When P2/c GdTaO4(001) on C2/m AlNbO4(20-1) is calculated with r2SCAN+rVV10 with HSE06 band edges (remark: 4f levels left out), the valence offset (film less substrate) is -1.23 eV and the conduction offset (film less substrate) is -0.74 eV.
When Pn-3m Cu2O(111) on I-42d MgGeP2(100) is calculated with r2SCAN+rVV10 with HSE06 band edges, the valence offset (film less substrate) is -0.0275 eV and the conduction offset (film less substrate) is -0.161 eV.
We ran r2SCAN+rVV10 with HSE06 band edges on the trigonal MgBr₂(0001)/tetragonal AlInP₂(112) [zincblende (110)] interface and found that its valence offset (film less substrate) is -2.13 eV and its conduction offset (film less substrate) is 1.14 eV.
We ran r2SCAN+rVV10 with HSE06 band edges on the triclinic HfZrO₄(001) [baddeleyite (001)]/orthorhombic Rb₂S₃(010) interface and found that its valence offset (film less substrate) is -2.16 eV and its conduction offset (film less substrate) is 0.82 eV.
When the monoclinic Y₂MoO₆(010)/rhombohedral Al₂O₃(112̄3) interface is calculated with r2SCAN+rVV10 with HSE06 band edges, the valence offset (film less substrate) is -0.107 eV and the conduction offset (film less substrate) is -4.97 eV.
When F-43m GaSb(110) on I-42d ZnSnSb2(110) is calculated with r2SCAN+rVV10 (remark: not checked against measurements), the valence offset (film less substrate) is -0.06 eV and the conduction offset (film less substrate) is 0.18 eV.
We ran r2SCAN+rVV10 with HSE06 band edges on P63mc CdSe(11-20) on I4/mmm Sr2ZnN2(110) and found that its valence offset (film less substrate) is -0.22 eV and its conduction offset (film less substrate) is -0.39 eV.
We ran r2SCAN+rVV10 with HSE06 band edges on the cubic ZnSe(110)/orthorhombic MgGeN₂(010) interface and found that its valence offset (film less substrate) is 0.95 eV and its conduction offset (film less substrate) is -0.88 eV.
When the orthorhombic Bi₂S₃(100)/orthorhombic Sb₂S₃(100) interface is calculated with r2SCAN+rVV10 with HSE06 band edges, the valence offset (film less substrate) is -0.28 eV.
When the cubic RuSi(110)/cubic Si(110) interface is calculated with r2SCAN+rVV10 with HSE06 band edges, the valence offset (film less substrate) is 0.33 eV and the conduction offset (film less substrate) is -0.09 eV.
When the tetragonal InGaSb₂(112) [zincblende (110)]/orthorhombic Sc₂S₃(001) interface is calculated with r2SCAN+rVV10 with HSE06 band edges, the valence offset (film less substrate) is 1.44 eV and the conduction offset (film less substrate) is -0.384 eV.
We ran r2SCAN+rVV10 with HSE06 band edges on the cubic CaSe(100)/cubic Y₂O₃(110) interface and found that its valence offset (film less substrate) is 2.46 eV and its conduction offset (film less substrate) is -0.375 eV.
When the tetragonal MgGeP₂(001)/tetragonal InGaP₂(001) [zincblende (100)] interface is calculated with HSE06 (remark: not checked against measurements), the valence offset (film less substrate) is -0.27 eV and the conduction offset (film less substrate) is 0.02 eV.
We ran r2SCAN+rVV10 with HSE06 band edges on the hexagonal ZnO(101̄0)/rhombohedral Ga₂O₃(011̄2) interface, lattice match 2 and found that its valence offset (film less substrate) is 1.26 eV and its conduction offset (film less substrate) is -0.851 eV.
When the cubic ZnTe(110)/hexagonal BeO(112̄0) interface is calculated with r2SCAN+rVV10 with HSE06 band edges, the valence offset (film less substrate) is 3.24 eV and the conduction offset (film less substrate) is -4.32 eV.
When the tetragonal SrBr₂(001)/cubic Si(100) interface is calculated with r2SCAN+rVV10 with HSE06 band edges, the valence offset (film less substrate) is -2.98 eV and the conduction offset (film less substrate) is 1.41 eV.